LaNOSr (R3m); r2SCAN; density: 5.869 g/cm3; ⟨dNN⟩: 2.543 Å; average bond length from Sr to its 6 closest atoms: 2.686 Å
H6MgPbSr (P3m1), keeping the BaSrMgH6 lattice; PET-MAD-S 1.6 (machine-learned potential); C44: 9.82 GPa; Hill-averaged Poisson ratio: 0.300; polycrystalline longitudinal sound velocity: 2.929 km/s; polycrystalline shear wave velocity: 1.565 km/s; ΘD (elastic): 220.5 K
Ag3Cu3La2Sr (P-62m), +1.6% axial strain along [11-20] at fixed cross-section; PBEsol; density of states within about 0.2 eV of the Fermi energy: 0.660 states/eV per atom; elastic strain energy: 1.662 meV atom⁻¹; uniaxial stress (+ tensile, − compressive): 1.540 GPa
BaBiO6Ta (P312); MS-PBEl; electron effective mass: 0.50 m_0
Cl6CuRbSb (P1); r2SCAN+U+rVV10; rubidium 4p occupation number per atom: 6.0; occupied Rb 4p band centre relative to the VBM: -8.95 eV; copper 3d occupation number per atom: 9.3; occupied Cu 3d band centre relative to the VBM: -3.43 eV; antimony 5s occupation number per atom: 1.9; occupied Sb 5s band centre relative to the VBM: -7.10 eV
ScInS3 (P21/m), +0.75% uniaxial strain along [010]; HSE06+D3; lowest zone-center optical phonon frequency (negative if imaginary): 29.43 1/cm
ScCu2Ga on a Ga2AsSb (001) substrate; r2SCAN; interfacial energy σ: 0.04 J/m²
Sn6AsSe3S2 (C2/m); r2SCAN+rVV10; ε2 at 3 eV excluding the intraband (Drude) term: 18; ε2 at 5 eV excluding the intraband (Drude) term: 4.9